## Sc-Zr-Pt compound Sc3ZrPt12 [P4/mmm]
r2SCAN meta-GGA results
colour CIELAB (L*): 81
colour CIELAB (a*): 0.00
colour CIELAB (b*): -3
colour CIELAB (C*): 3

## C2 Cs1 O6 Pb1 [C2/c]
r2SCAN meta-GGA results
colour CIELAB (L*): 40
colour CIELAB (a*): -8
colour CIELAB (b*): 7
colour CIELAB (C*): 11

## zirconium zinc silicide (Zr5ZnSi3) [P63/mcm]
r2SCAN meta-GGA results
colour CIELAB (L*): 76
colour CIELAB (a*): -1
colour CIELAB (b*): 3
colour CIELAB (C*): 4

## Ni-Rh compound Ni4Rh [I4/m]
r2SCAN meta-GGA results
colour CIELAB (L*): 86
colour CIELAB (a*): 2
colour CIELAB (b*): -1
colour CIELAB (C*): 2

## As2 Cu2 O4 Te2 Y1 [C2/m]
r2SCAN meta-GGA results
colour CIELAB (L*): 64
colour CIELAB (a*): -4
colour CIELAB (b*): -3
colour CIELAB (C*): 5

## Y2RhPt [Amm2]
r2SCAN meta-GGA results
colour CIELAB (L*): 79
colour CIELAB (a*): 0.00
colour CIELAB (b*): -1
colour CIELAB (C*): 1

## Y3Ru2Hg [P4/mmm]
r2SCAN meta-GGA results
colour CIELAB (L*): 76
colour CIELAB (a*): -1
colour CIELAB (b*): 10
colour CIELAB (C*): 10

## B3 Ge1 Ta4 [P63/mmc]
r2SCAN meta-GGA results
colour CIELAB (L*): 74
colour CIELAB (a*): 1
colour CIELAB (b*): -1
colour CIELAB (C*): 1

## La-Cu-Zn compound LaCu4Zn2 [I4/mmm]
r2SCAN meta-GGA results
colour CIELAB (L*): 81
colour CIELAB (a*): 4
colour CIELAB (b*): 3
colour CIELAB (C*): 6

## Sc-Ni-Ir-Zn compound ScNiIrZn [Pmmm]
r2SCAN meta-GGA results
colour CIELAB (L*): 84
colour CIELAB (a*): -2
colour CIELAB (b*): 11
colour CIELAB (C*): 11

## As3 La8 P1 Se4 [R-3m]
r2SCAN+rVV10 results
colour CIELAB (L*): 56
colour CIELAB (a*): -10
colour CIELAB (b*): -7
colour CIELAB (C*): 12

## Mg-Rh-Pt-In compound Mg4RhPtIn2 [P-6m2]
r2SCAN meta-GGA results
colour CIELAB (L*): 79
colour CIELAB (a*): -4
colour CIELAB (b*): 8
colour CIELAB (C*): 9

## ytterbium rhodium boride (YbRh3B2) [P6/mmm]
r2SCAN meta-GGA results
colour CIELAB (L*): 76
colour CIELAB (a*): 0.00
colour CIELAB (b*): 7
colour CIELAB (C*): 7

## lanthanum indium silicide (La2In3Si2) [C2/m]
r2SCAN meta-GGA results
colour CIELAB (L*): 81
colour CIELAB (a*): 0.00
colour CIELAB (b*): 2
colour CIELAB (C*): 2

## zirconium iron phosphide (ZrFe2P2) [I4/mmm]
r2SCAN meta-GGA results
colour CIELAB (L*): 72
colour CIELAB (a*): 0.00
colour CIELAB (b*): 2
colour CIELAB (C*): 2

## Sc-Ir-Ag-Ga compound Sc2IrAgGa4 [Amm2]
r2SCAN meta-GGA results
colour CIELAB (L*): 76
colour CIELAB (a*): 3
colour CIELAB (b*): 1
colour CIELAB (C*): 3

## P1 Pd1 S2 Y4 [P2/m]
r2SCAN meta-GGA results
colour CIELAB (L*): 65
colour CIELAB (a*): -6
colour CIELAB (b*): 0.00
colour CIELAB (C*): 6

## Nb-Cr-Pt compound NbCrPt2 [P4/mmm]
r2SCAN meta-GGA results
colour CIELAB (L*): 81
colour CIELAB (a*): -1
colour CIELAB (b*): 0.00
colour CIELAB (C*): 1

## Mo-Mn-Ru compound MoMn4Ru [F-43m]
r2SCAN meta-GGA results
colour CIELAB (L*): 81
colour CIELAB (a*): 1
colour CIELAB (b*): -2
colour CIELAB (C*): 2

## U-Pu-Fe-Ir compound UPuFeIr [F-43m]
r2SCAN meta-GGA results
colour CIELAB (L*): 86
colour CIELAB (a*): -1
colour CIELAB (b*): 7
colour CIELAB (C*): 7

## Ta12W [R-3m]
r2SCAN meta-GGA results
colour CIELAB (L*): 82
colour CIELAB (a*): 1
colour CIELAB (b*): 4
colour CIELAB (C*): 4

## nickel gallium silicide (Ni2GaSi3) [C2221]
r2SCAN meta-GGA results
colour CIELAB (L*): 75
colour CIELAB (a*): 1
colour CIELAB (b*): -2
colour CIELAB (C*): 2

## Ba2 Ge1 Si3 [Fmmm]
r2SCAN meta-GGA results
colour CIELAB (L*): 70
colour CIELAB (a*): 6
colour CIELAB (b*): 3
colour CIELAB (C*): 6

## strontium calcium silver nitride (SrCa2AgN) [P4/mmm]
r2SCAN+rVV10 results
colour CIELAB (L*): 54
colour CIELAB (a*): -1
colour CIELAB (b*): -18
colour CIELAB (C*): 18